Calculated properties

Calculations on Al₃Ir (space group P2/c, #13) (lattice parameters set to AgAl₃ values) with LAK yield a mean density of states in a window of roughly ±0.2 eV centred on EF of 0.379 states/eV per atom.
With r²SCAN+rVV10, we obtain for CsRbZrTe3 (space group C2/c) a Rb quadrupolar coupling constant CQ (absolute value) of 10.5 MHz, a highest ν_NQR(Rb) of 5.47 MHz, a Vzz(Zr) of -4.17 ×10²¹ V/m², an electric field gradient asymmetry η at the zirconium nucleus of 0.63, a Zr quadrupolar coupling constant CQ (absolute value) of 17.8 MHz and a highest ν_NQR(Zr) of 4.99 MHz.
With r²SCAN shifted to the HSE06 gap, we obtain for RbPmSe₂O₈ (space group P-3, #147) a long-wavelength refractive index of 1.62, an ion-clamped dielectric constant of 2.62, a 589 nm refractive index of 1.64, a long-wavelength birefringence of 0.033, a birefringence Δn at 589 nm of 0.035 and an Abbe value of 53.
Calculations on SnPt₂CaSb (space group P2₁/m, #11) with r2SCAN yield an average QTAIM charge of Ca of 1.47 e, an average QTAIM charge of Pt of -1.20 e, an average QTAIM charge of Sn of 0.55 e and an average QTAIM charge of Sb of 0.37 e.
Calculations on Bi₂Zn₂RbCs (space group P4mm, #99) with PET-MAD-S 1.6 (machine-learned potential) yield a lowest Γ-point phonon frequency excluding acoustic modes (imaginary reported as negative) of 37.45 1/cm.
With PET-OMAD-S (machine-learned potential), we obtain for GaAl3As3P (space group R3m) a formation energy per atom of -0.4 eV per atom.
Calculations on ZrPdBi₂O₆ (space group C2, #5) with r2SCAN yield a b-axis hole effective mass of 1.1 m_e, a c-axis hole effective mass of 1.8 m_e and an effective hole mass mh along the reciprocal axis a* of 2.5 m_e.
With r2SCAN, we obtain for BeLiN (space group P2₁/c, #14) (at 600 kelvin) a phonon frequency below which 50% of the heat is carried for a grain size of 100 nm of 184 1/cm and a phonon frequency below which 90% of the heat is carried for a grain size of 100 nm of 608 1/cm.